Simulation summary

Q: What does r²SCAN give for W₂Si₃Ge in #38 (under uniaxial strain of +2.4% in the [100] direction)?
A: The maximum distance from Ge to its first-shell neighbors is 2.708 Å and the mean transverse strain ε_trans is -0.300 %.